Simulation summary

indium sulfide In4S3 (#58)
functional: HSE06
calculated band gap: 1.03 eV

Ag7Se3F (#8)
functional: HSE06
calculated band gap: 0.00 eV

neodymium cuprate (Nd2CuO4) (#139), at 3 GPa
functional: PBEsol
calculated band gap: 0.00 eV

Cu2GeSe2S (#44)
functional: r²SCAN
calculated band gap: 0.00 eV

Ni2SnAs (Pmmn)
functional: HSE06
calculated band gap: 0.00 eV

Cu2HgTiS4 (I-42m)
functional: r²SCAN
calculated band gap: 0.47 eV

copper silicide Cu22Si7 (#225)
functional: r²SCAN
calculated band gap: 0.00 eV

InTa3Bi5 intermetallic (#191), -2% biaxial strain in the (10-10) plane
functional: MGGAC
calculated band gap: 0.00 eV

ordered Hf0.2Ti0.8N (#139), (110) surface plane, 4.3 Å film
functional: r²SCAN
calculated band gap: 0.00 eV

monoclinic K3Fe(CN)6 (P21/c)
functional: HSE06
calculated band gap: 3.12 eV

RbBaHfTaO6 (Cmcm)
functional: HSE06
calculated band gap: 3.38 eV

strontium manganese carbide SrMnC (#129)
functional: HSE06
calculated band gap: 0.00 eV

Pd5Pt4In4 intermetallic (#87)
functional: r²SCAN
calculated band gap: 0.00 eV

Ba2HgSOBr2 (#8)
functional: PBEsol
calculated band gap: 2.65 eV

IrPd3Cu4 intermetallic (#123), on the lattice of IrPd3Zn4
functional: PBEsol+SOC
calculated band gap: 0.00 eV

CdGaAsS (Pca21)
functional: HSE06+D3
calculated band gap: 1.83 eV